First-principles data

DFT (r2SCAN) predicts that F3 Li1 Mg1 in Pna2_1 has a total spin moment per formula unit of 0.00 μB.
DFT (r2SCAN) predicts that Ga1 N1 in P4_2/mnm has a magnetic moment per formula unit of 0.00 μB.
DFT (r2SCAN) predicts that Mg1 Mn1 Sc4 Se8 in F-43m (remark: the magnetic order is undecided) has a magnetic moment of 5.00 μB/formula unit.
r2SCAN+rVV10 gives FeTa2S6 in P-31m (remark: the magnetic order is undecided) a net moment per formula unit of 0.00 μB.
hybrid DFT (HSE06) predicts that Li2 Mg1 Sb1 Sc1 Sn1 in P3m1 has a net magnetic moment of 0.00 μB/formula unit.
DFT (r2SCAN) gives Ca2 Fe1 N2 in I4/mmm a net moment of 0.00 μB per formula unit.
DFT (r2SCAN) gives Ca4 N4 Ti1 in P-1 a total spin moment of 0.00 μB per formula unit.
hybrid DFT (HSE06) predicts that CoAs2O6 in P-31m (remark: other calculations of this phase find no net moment) has a magnetic moment of 3.00 μB/formula unit.